DFT results

We ran DFT-r2SCAN on Mg1 P1 Pd5 (#123) and found that its elastic stiffness C11 is 226 GPa, its elastic stiffness C12 is 155 GPa, its elastic stiffness C13 is 109 GPa, its elastic stiffness C33 is 240 GPa, its elastic stiffness C44 is 56.0 GPa and its elastic stiffness C66 is 107 GPa. We ran DFT-r2SCAN on Zn6GaAl5 (Cmmm) and found that its elastic stiffness C44 is 13.0 GPa, its elastic stiffness C55 is 13.5 GPa and its elastic stiffness C66 is 22.5 GPa. When C32H22Cd2N6O14 (P-1) is calculated with r²SCAN+rVV10, the elastic stiffness C24 is 1.5 GPa, the elastic stiffness C25 is -2.5 GPa, the elastic stiffness C26 is -10.0 GPa, the elastic stiffness C34 is -2.2 GPa, the elastic stiffness C35 is -6.5 GPa and the elastic stiffness C36 is 1.0 GPa. We ran DFT-r2SCAN on Cu2 S3 Se1 Si1 Zn1 (#8) and found that its elastic stiffness C44 is 50.5 GPa, its elastic stiffness C55 is 48.5 GPa, its elastic stiffness C66 is 23.0 GPa, its elastic stiffness C15 is -0.7 GPa, its elastic stiffness C25 is -0.6 GPa and its elastic stiffness C35 is -0.3 GPa. When Cu11 Ga1 Y1 (#12) is calculated with DFT-r2SCAN, the elastic stiffness C44 is 73.5 GPa, the elastic stiffness C55 is 39.6 GPa, the elastic stiffness C66 is 42.5 GPa, the elastic stiffness C15 is -4.1 GPa, the elastic stiffness C25 is -2.3 GPa and the elastic stiffness C35 is 1.4 GPa. When Rh1 Zn3 (#139) is calculated with DFT-r2SCAN, the elastic stiffness C11 is 187 GPa, the elastic stiffness C12 is 162 GPa, the elastic stiffness C13 is 113 GPa, the elastic stiffness C33 is 205 GPa, the elastic stiffness C44 is 59.9 GPa and the elastic stiffness C66 is 124 GPa. We ran DFT-r2SCAN on Ag1 In5 Ti4 (#123) and found that its elastic stiffness C11 is 172 GPa, its elastic stiffness C12 is 47.0 GPa, its elastic stiffness C13 is 64.9 GPa, its elastic stiffness C33 is 121 GPa, its elastic stiffness C44 is 63.9 GPa and its elastic stiffness C66 is 40.6 GPa. When AgAlSe2 (P42/m) is calculated with r²SCAN+rVV10, the elastic stiffness C11 is 23.0 GPa, the elastic stiffness C12 is 9.4 GPa, the elastic stiffness C13 is 6.7 GPa, the elastic stiffness C33 is 51.8 GPa, the elastic stiffness C44 is 3.2 GPa and the elastic stiffness C66 is 8.1 GPa. We ran r²SCAN+rVV10 on Bi8 I3 Pt5 (#12) and found that its elastic stiffness C11 is 74.4 GPa, its elastic stiffness C12 is 32.0 GPa, its elastic stiffness C13 is 31.7 GPa, its elastic stiffness C22 is 85.3 GPa, its elastic stiffness C23 is 43.5 GPa and its elastic stiffness C33 is 78.8 GPa. We ran DFT-r2SCAN on Y4MgAuZn2 (R-3m) and found that its elastic stiffness C11 is 110 GPa, its elastic stiffness C12 is 46.7 GPa, its elastic stiffness C13 is 36.4 GPa, its elastic stiffness C33 is 123 GPa, its elastic stiffness C44 is 29.2 GPa and its elastic stiffness C14 is -8.6 GPa. We ran DFT-r2SCAN on BaCuO2 (Cmcm) and found that its elastic stiffness C11 is 160 GPa, its elastic stiffness C12 is 55.4 GPa, its elastic stiffness C13 is 27.1 GPa, its elastic stiffness C22 is 150 GPa, its elastic stiffness C23 is 61.6 GPa and its elastic stiffness C33 is 132 GPa. We ran r²SCAN+rVV10 on In2Te5(I) (#9) and found that its elastic stiffness C46 is -0.1 GPa. We ran DFT-r2SCAN on Au1 Ba8 Pd5 (#82) and found that its elastic stiffness C11 is 48.5 GPa, its elastic stiffness C12 is 14.4 GPa, its elastic stiffness C13 is 15.4 GPa, its elastic stiffness C33 is 49.1 GPa, its elastic stiffness C44 is 8.1 GPa and its elastic stiffness C66 is 7.3 GPa. We ran DFT-r2SCAN on Mg2 N3 V1 (#36) and found that its elastic stiffness C11 is 249 GPa, its elastic stiffness C12 is 102 GPa, its elastic stiffness C13 is 106 GPa, its elastic stiffness C22 is 246 GPa, its elastic stiffness C23 is 120 GPa and its elastic stiffness C33 is 137 GPa. When Ag1 P1 S2 (#15) is calculated with DFT-r2SCAN, the elastic stiffness C44 is 9.4 GPa, the elastic stiffness C55 is 19.4 GPa, the elastic stiffness C66 is 21.8 GPa, the elastic stiffness C15 is -14.2 GPa, the elastic stiffness C25 is -6.5 GPa and the elastic stiffness C35 is -5.0 GPa. When C6H7NS (#7) is calculated with r²SCAN+rVV10, the elastic stiffness C46 is 1.0 GPa.